Calculations on CsZnCdBO3Cl2 in R3 with LDA yield a calculated band gap of 3.09 eV.

Calculations on Zr₂Pd₂Sn in P4/mbm with r2SCAN yield a formation energy of -0.74 eV/atom.